When NaScSTe (R3m) is calculated with PET-OMAD-S (machine-learned potential), the unit cell volume (hexagonal axes, 12 atoms) is 282.0 Å³ and the volume per atom is 23.50 Å³.